Simulation summary

Task: estimate the r2SCAN+rVV10 result for V5Si3 in I4/mcm.
Answer: cell volume V 408.3 Å³ and number of formula units Z 4

Task: estimate the PET-MAD-S 1.6 (machine-learned potential) result for K₂Au₂GeSe₄ in Fddd, orthorhombic.
Answer: cell volume V (72 atoms) 2053 Å³ and volume per atom 28.52 Å³

Task: estimate the GGA-PBEsol result for AlIn₂B₂As₅ in Cm, monoclinic.
Answer: cell volume V 407.2 Å³ and number of formula units Z 2

Q: What does r²SCAN give for Li5Be2N3 in P-1?
A: The cell volume V (Z = 2) is 180.6 Å³.